r²SCAN+rVV10 run on CrTaSe5 (P21/m) finished: density of states at the Fermi level = 0.19 per eV per atom
r²SCAN run on YHfCo2Zn (Imm2, No. 44) finished: density of states at the Fermi level = 0.54 per eV per atom
r²SCAN run on Hf4PdZn (Cmmm, No. 65) finished: density of states at the Fermi level = 0.38 per eV per atom
r²SCAN run on Ta2Tc (I4/mmm) finished: density of states at the Fermi level = 0.33 per eV per atom
r²SCAN run on Sc4Pd2CuAl (R-3m, No. 166) finished: density of states at the Fermi level = 0.55 per eV per atom
r²SCAN run on WRh3Ga2 (P4/mmm, No. 123) finished: density of states at the Fermi level = 0.44 per eV per atom
r²SCAN run on CuSc2Se4 (Fd-3m, No. 227) finished: density of states at the Fermi level = 0.38 per eV per atom
r²SCAN run on La3Ir2Pt2Ge4 (Immm, No. 71) finished: density of states at the Fermi level = 0.55 per eV per atom
r²SCAN+rVV10 run on Fr3Sn2Br9 (P-3m1, No. 164) finished: density of states at the Fermi level = 0.025 per eV per atom
r²SCAN run on Zr2RhZn (P4/mmm, No. 123) finished: density of states at the Fermi level = 0.71 per eV per atom
r²SCAN run on Sr2Zn3Al4Sn (P-4m2, No. 115) finished: density of states at the Fermi level = 0.26 per eV per atom
r²SCAN run on ZrTiCuGa (F-43m) finished: density of states at the Fermi level = 0.37 per eV per atom
r²SCAN run on CaMnAs2 (P4/nmm) finished: density of states at the Fermi level = 0.16 per eV per atom
r²SCAN+rVV10 run on BaLa5Bi6 (C2/m, No. 12) finished: density of states at the Fermi level = 0.44 per eV per atom
r²SCAN run on EuCu (Pm-3m, No. 221) finished: density of states at the Fermi level = 1.03 per eV per atom
r²SCAN run on MgZr2C (P63/mmc) finished: density of states at the Fermi level = 0.72 per eV per atom
r²SCAN run on YNi4Sn (F-43m, No. 216) finished: density of states at the Fermi level = 0.82 per eV per atom
r²SCAN run on GaRh5S8 (F-43m, No. 216) finished: density of states at the Fermi level = 0.48 per eV per atom
r²SCAN+U+rVV10 run on Rb2CrI6 (Fm-3m, No. 225) finished: density of states at the Fermi level = 0.69 per eV per atom
r²SCAN run on Ti4MoTe4 (I4/m) finished: density of states at the Fermi level = 0.23 per eV per atom
r²SCAN+rVV10 run on Cs2PbBi (Pbcm, No. 57) finished: density of states at the Fermi level = 0.15 per eV per atom
r²SCAN run on SrPt2In (R-3m, No. 166) finished: density of states at the Fermi level = 0.35 per eV per atom
r²SCAN run on Ca2Pd9Ga3 (C2/c, No. 15) finished: density of states at the Fermi level = 0.39 per eV per atom
r²SCAN run on copper germanium sulphide (P31m, No. 157) finished: density of states at the Fermi level = 0.31 per eV per atom
r²SCAN run on Ti3Fe8Ge (R3m, No. 160) finished: density of states at the Fermi level = 0.54 per eV per atom
r²SCAN run on Ti4Ni2C (Fd-3m) finished: density of states at the Fermi level = 0.87 per eV per atom
r²SCAN run on PaRuP (P-6m2) finished: density of states at the Fermi level = 0.48 per eV per atom
r²SCAN run on KNiUS4 (P2_1/m, No. 11) finished: density of states at the Fermi level = 0.20 per eV per atom
r²SCAN+rVV10 run on La5Sn2N2 (P4/mmm, No. 123) finished: density of states at the Fermi level = 0.33 per eV per atom
r²SCAN run on YIr4B4 (P42/n) finished: density of states at the Fermi level = 0.24 per eV per atom
r²SCAN run on Ti5B2Te (I4/mcm, No. 140) finished: density of states at the Fermi level = 0.93 per eV per atom
r²SCAN+rVV10 run on CaSn2Bi (P4/mmm) finished: density of states at the Fermi level = 0.57 per eV per atom